tetragonal InGaBi2 (I-42d)
functional: r²SCAN+rVV10
unit cell volume: 552.3 Å³
number of formula units Z: 4

Sr2TiPbO6 (P4/mmm)
functional: GGA-PBE
unit cell volume: 141.8 Å³
number of formula units Z: 1
volume per atom: 14.18 Å³

Heusler AuCuZn2 (Fm-3m)
functional: r²SCAN
cell volume (Z = 4): 226.1 Å³

EuMnCoP2 (I-4m2)
functional: r²SCAN
remark: doubtful: it relaxed to a cell whose proportions differ from the given one's by over 8%
conventional cell volume: 167.1 Å³
number of formula units Z: 2

monoclinic Pb2Te3 (C2/c)
functional: r²SCAN+rVV10
unit cell volume: 680.6 Å³
number of formula units Z: 4

tetragonal Pb2ZrO2Se2 (I4/mmm)
functional: GGA-PBEsol
cell volume V (Z = 2): 279.2 Å³

Ba2Ca3Pt4 (P21/c)
functional: r²SCAN
unit cell volume (Z = 2): 474.7 Å³

trigonal HfWSi2C4 (P3m1)
functional: AM05
unit cell volume: 96.96 Å³
number of atoms in the cell: 8